DFT results

| crystal | symmetry | theory | transparency bandwidth above the lowest plasmon energy [eV] | spectral width of the hyperbolic region [eV] | chroma C* | color coordinate L* | a* (redness/greenness) | CIE b* |
|---|---|---|---|---|---|---|---|---|
| Mg2NiGa | F-43m | r²SCAN | 0.00 | 0.00 | 5 | 83 | -5 | 2 |